Q: What does r²SCAN give for InTe4Zr2 (space group P2/m)?
A: The coherence length ξ of the defect-free superconductor is 726 nm, the r2SCAN London penetration depth λL in the clean limit is 92 nm, the r2SCAN-calculated λ × mean-squared phonon energy is 60 meV² and the Allen-Dynes logarithmic average frequency ωln calculated with the r2SCAN functional is 8.2 meV.